First-principles data

Within r2SCAN, CeHf3O8 (space group P1) (at 300 K) is found to have a frequency below which heat is carried (50%) of 62 cm-1 and a frequency below which heat is carried (90%) of 250 cm-1.

monoclinic Ca2(C2O4)Cl2·2H2O (space group C2/m, monoclinic) (for T = 300 K) was studied in r2SCAN, where its frequency below which heat is carried (50%) equals 69 cm-1 and its frequency below which heat is carried (90%) equals 158 cm-1.

Within r2SCAN, GaAlF6 (space group R-3) (at 300 K) is found to have a frequency below which heat is carried (50%) of 95 cm-1 and a frequency below which heat is carried (90%) of 256 cm-1.

Within r2SCAN, 4H-silicon carbide (for T = 600 K) is found to have a frequency below which heat is carried (50%) of 203 cm-1 and a frequency below which heat is carried (90%) of 400 cm-1.

Within r2SCAN, orthorhombic ScVCo2Sb2 (space group Pmn21, orthorhombic) (for T = 300 K) is found to have a frequency below which heat is carried (50%) of 68 cm-1 and a frequency below which heat is carried (90%) of 141 cm-1.

tetragonal Hg2GeSiAs4 (space group I-4, tetragonal) (for T = 600 K) was studied in r²SCAN+rVV10, where its frequency below which heat is carried (50%) equals 39 cm-1 and its frequency below which heat is carried (90%) equals 110 cm-1.

monoclinic CaMg2Ga2N4 (space group Cm, monoclinic) (for T = 300 K) was studied in r2SCAN, where its frequency below which heat is carried (50%) equals 82 cm-1 and its frequency below which heat is carried (90%) equals 230 cm-1.

Within r2SCAN, Sm3NiAlS7 (space group P63) (at 600 K) is found to have a frequency below which heat is carried (50%) of 35 cm-1 and a frequency below which heat is carried (90%) of 84 cm-1.

Within r²SCAN+rVV10, orthorhombic Sr2ZnP2 (space group Ibam, orthorhombic) (for T = 600 K) is found to have a frequency below which heat is carried (50%) of 45 cm-1 and a frequency below which heat is carried (90%) of 124 cm-1.

Within r²SCAN+U, Bi2Fe4O9 (space group Pbam) (at 300 K) is found to have a frequency below which heat is carried (50%) of 37 cm-1 and a frequency below which heat is carried (90%) of 197 cm-1.

Within r²SCAN+rVV10, orthorhombic BaLaAgTe3 (space group Cmcm, orthorhombic) (for T = 300 K) is found to have a frequency below which heat is carried (50%) of 32 cm-1 and a frequency below which heat is carried (90%) of 90 cm-1.

tetragonal GaCrWO6 (space group P42nm, tetragonal) (for T = 600 K) was studied in r²SCAN+U, where its frequency below which heat is carried (50%) equals 66 cm-1 and its frequency below which heat is carried (90%) equals 218 cm-1.

Within r2SCAN, SrGe2O5 (space group Cmce) (at 300 K) is found to have a frequency below which heat is carried (50%) of 85 cm-1 and a frequency below which heat is carried (90%) of 369 cm-1.

triclinic CuZnP2O7 (space group P-1, triclinic) (for T = 300 K) was studied in r2SCAN, where its frequency below which heat is carried (50%) equals 59 cm-1 and its frequency below which heat is carried (90%) equals 179 cm-1.

Within r2SCAN, alpha-Zr5Si4 (for T = 600 K) is found to have a frequency below which heat is carried (50%) of 63 cm-1 and a frequency below which heat is carried (90%) of 102 cm-1.

Na5Tm4Si4O16F (space group I-4) (at 300 K) was studied in r2SCAN, where its frequency below which heat is carried (50%) equals 53 cm-1 and its frequency below which heat is carried (90%) equals 194 cm-1.